HSE06 predicts that Nb2Pb [I4/mmm] has a volume of the unit cell of 117.4 Å³, a number of atoms in the cell of 6 and a volume per atom of 19.57 Å³. HSEsol predicts that CsMg$_4$P$_3$ [#123] has a volume of the unit cell of 196.3 Å³ and a number of atoms in the cell of 8. r2SCAN gives CuV$_3$O$_8$ [#2] a volume of the unit cell (12 atoms) of 150.8 Å³. r2SCAN+rVV10 predicts that BaAg2SiSe2S2 [C2] has a volume of the unit cell (Z = 2) of 386.9 Å³. r2SCAN predicts that Sc2AsSb [Imma] has a volume of the unit cell of 737.2 Å³ and a number of formula units Z of 8. r2SCAN gives ThVS3 [Pnma] a volume of the unit cell (20 atoms) of 409.4 Å³. PBE predicts that ScInAl$_2$N$_4$ [#82] has a volume of the unit cell of 204.3 Å³, a number of formula units Z of 2 and a volume per atom of 12.77 Å³. PBEsol predicts that Y$_5$OSe$_4$ [#87] has a volume of the unit cell of 423.4 Å³ and a number of atoms in the cell of 20. Hartree-Fock+SOC gives Ge$_3$N$_2$O$_3$ [#63] (remark: doubtful: it relaxed to a cell whose proportions differ from the given one's by over 8%) a volume of the unit cell of 338.5 Å³, a number of atoms in the cell of 32 and a volume per atom of 10.58 Å³. SevenNet-0 (machine-learned potential) gives FeNi$_2$Te$_4$ [#12] a volume of the unit cell (14 atoms) of 282.5 Å³. r2SCAN+rVV10 gives Cu$_2$ZnSiSe$_4$ [#31] a volume of the unit cell (16 atoms) of 333.4 Å³. PBEsol predicts that Ga2AlPAs2 [I-4m2] has a volume of the unit cell (12 atoms) of 262.4 Å³ and a volume per atom of 21.87 Å³.